Simulation summary

- crystalline Pd3Pt on top of a-HfO2, with 7 interfacial O atoms per nm²: r2SCAN with HSE06 band edges (remark: a learned potential made the glass; doubtful) hole barrier 1.417 eV
- Ti4BiSb (space group I4mm): DFT-r2SCAN nearest neighbours (Ti–Sb) 2.82 Å, nearest neighbours (Ti–Ti) 2.86 Å, nearest neighbours (Ti–Bi) 2.87 Å